First-principles data

compound; space group; functional; result
BiFeO3; Pm-3m; PET-OMat-S (machine-learned potential); "cell volume 61.05 Å³; number of formula units Z 1; volume per atom 12.21 Å³"
MnCrGa2; No. 225; MACE-MPA-0 (machine-learned potential); "cell volume V (16 atoms) 227.9 Å³; volume per atom 14.25 Å³"
YZrSb; P4/nmm; hybrid DFT (HSE06); "cell volume V 151.7 Å³; number of atoms in the cell 6; volume per atom 25.29 Å³"
ordered GeTe0.5S1.5; No. 5; DFT (PBEsol); "unit cell volume 314.8 Å³; number of atoms in the cell 12; volume per atom 26.24 Å³"
rocksalt gallium mononitride; -; GFN1-xTB (tight binding); unit cell volume (8 atoms) 88.74 Å³
CuZn9O10; Cm; r²SCAN+U+rVV10; "cell volume (Z = 2) 467.6 Å³; volume per atom 11.69 Å³"
indium(II) sulfide (InS); No. 186; DFT (LDA); "volume of the conventional unit cell 105.7 Å³; number of formula units Z 2"
zinc molybdenum oxide (ZnMoO4); No. 88; DFT (PBEsol); "unit-cell volume (24 atoms) 263.6 Å³; volume per atom 10.98 Å³"
Sb3Se4; R-3m; optB86b-vdW; "unit cell volume (hexagonal axes, Z = 3) 568.3 Å³; volume per atom 27.06 Å³"
CaIrIn2; No. 63; PET-MAD-S 1.6 (machine-learned potential); "unit cell volume 357.9 Å³; number of atoms in the cell 16"
epsilon-iron(III) oxide-hydroxide; -; r²SCAN+U; "unit cell volume 66.64 Å³; number of formula units Z 2"
Y2AgS; R-3m; DFT (r2SCAN); volume of the conventional unit cell (hexagonal axes, Z = 3) 285.2 Å³
B2 MgAg; No. 221; DFT (PBE); unit cell volume (2 atoms) 37.40 Å³
GdY3Sc4O12; No. 6; DFT (r2SCAN); "cell volume 246.3 Å³; number of formula units Z 1"
Ge3Sn; Pmn21; DFT (r2SCAN); "cell volume V 205.7 Å³; number of atoms in the cell 8"
C3Si7; No. 160; DFT (PBEsol); volume of the unit cell (hexagonal axes, 30 atoms) 394.0 Å³